{"formula": "Al6P3As2Sb", "sg": "P-4m2", "xc": "PET-MAD-S 1.6 (machine-learned potential)", "lowest zone-centre optic mode frequency (negative when imaginary) [1/cm]": 61.50, "direction-averaged lattice contribution to the thermal conductivity at 300 K [W m-1 K-1]": 33.45, "κ_lat ⊥ c at 300 K [W m-1 K-1]": 39.56, "c-axis κ_lat at 300 K [W m-1 K-1]": 21.21, "mean phonon thermal conductivity κ_ph at 300 K, excluding phonon-isotope scattering [W m-1 K-1]": 33.74}